First-principles data

crystal & space group & functional & remark & result \\
\hline
IrPt3 & R-3m & r²SCAN & - & elastic constant (C11) 412 GPa; elastic constant (C12) 253 GPa; elastic constant (C13) 221 GPa; elastic constant (C33) 450 GPa; elastic constant (C44) 94.6 GPa; elastic constant (C14) 21.5 GPa \\
Y$_{2}$GeSb & Cmcm & r2SCAN+rVV10 & - & elastic constant (C44) 19.4 GPa; elastic constant (C55) 86.6 GPa; elastic constant (C66) 34.8 GPa \\
YCu$_{2}$ScTe$_{4}$ & P2/m & r2SCAN+rVV10 & - & elastic constant (C44) 28.2 GPa; elastic constant (C55) 22.7 GPa; elastic constant (C66) 26.4 GPa; elastic constant (C15) 4.6 GPa; elastic constant (C25) 10.5 GPa; elastic constant (C35) -4.8 GPa \\
MgHgSe2 & I-42d & r2SCAN+rVV10 and r2SCAN & - & elastic constant (C11) 61.6 GPa; elastic constant (C12) 46.1 GPa; elastic constant (C13) 46.5 GPa; elastic constant (C33) 64.4 GPa; elastic constant (C44) 21.8 GPa; elastic constant (C66) 21.8 GPa \\
In4Se3S2 & C2/m & r2SCAN+rVV10 & - & elastic constant (C44) 27.9 GPa; elastic constant (C55) 21.2 GPa; elastic constant (C66) 33.4 GPa; elastic constant (C15) -0.8 GPa; elastic constant (C25) 0.1 GPa; elastic constant (C35) 6.6 GPa \\
MnRuRh6 & P4/mmm & r²SCAN & - & elastic constant (C11) 478 GPa; elastic constant (C12) 101 GPa; elastic constant (C13) 182 GPa; elastic constant (C33) 412 GPa; elastic constant (C44) 193 GPa; elastic constant (C66) 101 GPa \\
ZnIn3AsTe4 & P1 & r2SCAN+rVV10 & - & elastic constant (C44) 16.5 GPa; elastic constant (C55) 26.3 GPa; elastic constant (C66) 27.4 GPa; elastic constant (C14) 0.2 GPa; elastic constant (C15) -0.1 GPa; elastic constant (C16) 0.4 GPa \\
BaMgIn$_{2}$Ge & Imm2 & r²SCAN & - & elastic constant (C11) 87.2 GPa; elastic constant (C12) 21.9 GPa; elastic constant (C13) 29.8 GPa; elastic constant (C22) 63.8 GPa; elastic constant (C23) 32.1 GPa; elastic constant (C33) 70.1 GPa \\
InGa$_{2}$As$_{3}$ & Cc & r2SCAN+rVV10 and r2SCAN & - & elastic constant (C11) 130 GPa; elastic constant (C12) 43.7 GPa; elastic constant (C13) 34.4 GPa; elastic constant (C22) 131 GPa; elastic constant (C23) 34.8 GPa; elastic constant (C33) 137 GPa \\
DyAgSe$_{2}$ & P2$_{1}$2$_{1}$2$_{1}$ & r²SCAN & - & elastic constant (C44) 29.5 GPa; elastic constant (C55) 28.5 GPa; elastic constant (C66) 23.1 GPa \\
K$_{3}$H$_{5}$P$_{4}$O$_{14}$ & C2/c & r²SCAN & - & elastic constant (C11) 39.3 GPa; elastic constant (C12) 6.8 GPa; elastic constant (C13) 23.3 GPa; elastic constant (C22) 50.8 GPa; elastic constant (C23) 11.5 GPa; elastic constant (C33) 48.7 GPa \\
TiTe$_{3}$ & P2$_{1}$/m & r2SCAN+rVV10 & - & elastic constant (C46) 0.2 GPa \\
Y$_{2}$Al$_{3}$Si$_{2}$ & C2/m & r²SCAN & - & elastic constant (C11) 193 GPa; elastic constant (C12) 52.1 GPa; elastic constant (C13) 30.2 GPa; elastic constant (C22) 172 GPa; elastic constant (C23) 63.3 GPa; elastic constant (C33) 171 GPa \\
Y3Al5 & Cmcm & r²SCAN & - & elastic constant (C11) 124 GPa; elastic constant (C12) 43.3 GPa; elastic constant (C13) 48.4 GPa; elastic constant (C22) 133 GPa; elastic constant (C23) 37.6 GPa; elastic constant (C33) 121 GPa \\
Sr$_{4}$OF$_{6}$ & P4$_{2}$/nmc & r²SCAN & - & elastic constant (C11) 109 GPa; elastic constant (C12) 48.6 GPa; elastic constant (C13) 52.5 GPa; elastic constant (C33) 107 GPa; elastic constant (C44) 32.6 GPa; elastic constant (C66) 28.8 GPa \\
Sc$_{4}$PdPt$_{2}$Ag & R$\bar{3}$m & r²SCAN & - & elastic constant (C11) 187 GPa; elastic constant (C12) 101 GPa; elastic constant (C13) 95.4 GPa; elastic constant (C33) 191 GPa; elastic constant (C44) 35.4 GPa; elastic constant (C14) -7.2 GPa \\
C$_{9}$H$_{7}$BrO$_{2}$ & P1 & r2SCAN+rVV10 & - & elastic constant (C11) 27.0 GPa; elastic constant (C12) 7.2 GPa; elastic constant (C13) 6.2 GPa; elastic constant (C22) 25.3 GPa; elastic constant (C23) 14.4 GPa; elastic constant (C33) 28.2 GPa \\
TlSe-type TlInTe$_{2}$ & - & r2SCAN+rVV10 & - & elastic constant (C11) 41.0 GPa; elastic constant (C12) 17.7 GPa; elastic constant (C13) 16.1 GPa; elastic constant (C33) 65.3 GPa; elastic constant (C44) 16.4 GPa; elastic constant (C66) 15.2 GPa \\
MgTiPt$_{4}$Zn$_{2}$ & P4/mmm & r²SCAN & elastically unstable & elastic constant (C11) 300 GPa; elastic constant (C12) 100 GPa; elastic constant (C13) 129 GPa; elastic constant (C33) 327 GPa; elastic constant (C44) 82.0 GPa; elastic constant (C66) -9.8 GPa \\
Ca$_{5}$Pt$_{2}$Ga & I4/mcm & r²SCAN & - & elastic constant (C11) 68.9 GPa; elastic constant (C12) 37.4 GPa; elastic constant (C13) 29.8 GPa; elastic constant (C33) 62.2 GPa; elastic constant (C44) 25.4 GPa; elastic constant (C66) 32.5 GPa \\
MgGa$_{2}$Te$_{4}$ & R$\bar{3}$m & r2SCAN+rVV10 & - & elastic constant (C11) 70.3 GPa; elastic constant (C12) 27.4 GPa; elastic constant (C13) 11.0 GPa; elastic constant (C33) 43.1 GPa; elastic constant (C44) 11.3 GPa; elastic constant (C14) -1.0 GPa \\
MgNiAl$_{3}$ & P2$_{1}$/m & r²SCAN & - & elastic constant (C46) -0.6 GPa \\
scheelite-type DyNbO$_{4}$ & - & r²SCAN & elastically unstable & elastic constant (C16) 53.3 GPa \\
K$_{4}$Mo$_{2}$O$_{6}$S$_{2}$·3H$_{2}$O & C2/c & r²SCAN & - & elastic constant (C46) 0.4 GPa \\
Ti3Nb3Sn2 & R32 & r²SCAN & - & elastic constant (C11) 192 GPa; elastic constant (C12) 111 GPa; elastic constant (C13) 127 GPa; elastic constant (C33) 170 GPa; elastic constant (C44) 48.2 GPa; elastic constant (C14) 10.3 GPa \\
hexagonal TaB$_{2}$ & - & r²SCAN & - & elastic constant (C11) 624 GPa; elastic constant (C12) 147 GPa; elastic constant (C13) 218 GPa; elastic constant (C33) 455 GPa; elastic constant (C44) 220 GPa \\
YRuAl & Pnma & r²SCAN & - & elastic constant (C11) 167 GPa; elastic constant (C12) 93.0 GPa; elastic constant (C13) 79.4 GPa; elastic constant (C22) 149 GPa; elastic constant (C23) 106 GPa; elastic constant (C33) 168 GPa \\
AgP$_{3}$Se$_{6}$ & C2 & r2SCAN+rVV10 & - & elastic constant (C44) 8.4 GPa; elastic constant (C55) 5.3 GPa; elastic constant (C66) 15.2 GPa; elastic constant (C15) 1.5 GPa; elastic constant (C25) -2.5 GPa; elastic constant (C35) -0.2 GPa \\
KV$_{3}$O$_{6}$(SeO$_{3}$)$_{2}$ & P6$_{3}$ & r²SCAN & - & elastic constant (C11) 93.5 GPa; elastic constant (C12) 44.3 GPa; elastic constant (C13) 9.3 GPa; elastic constant (C33) 32.1 GPa; elastic constant (C44) 15.4 GPa \\
umangite (Cu$_{3}$Se$_{2}$) & - & r²SCAN & - & elastic constant (C11) 118 GPa; elastic constant (C12) 51.3 GPa; elastic constant (C13) 72.7 GPa; elastic constant (C33) 121 GPa; elastic constant (C44) 26.7 GPa; elastic constant (C66) 19.8 GPa \\
Cr$_{2}$(PO$_{4}$)I & P2$_{1}$/c & r2SCAN+U & - & elastic constant (C46) -7.6 GPa \\
Mn$_{2}$Pd$_{6}$Pt & C2/m & r²SCAN & - & elastic constant (C46) -0.8 GPa \\